DFT results

spin-polarised G0W0@HSE06 (with PBEsol+U's spin-orbit coupling added) run on FePO4 (I-4), start: HSE06 finished: band gap by G0W0 from HSE06 with spin-orbit coupling = 6.53 eV, splitting of the conduction edge between the spins by G0W0 from HSE06 with spin-orbit coupling = 0.00 eV, margin from the conduction edge up to the lowest empty d level by G0W0 from HSE06 with spin-orbit coupling = 0.00 eV